triclinic CuAs2O6 (P-1) was studied in SevenNet-l3i5 (machine-learned potential), where its lowest ω_opt(Γ) (< 0 if imaginary) equals 111.9 cm-1.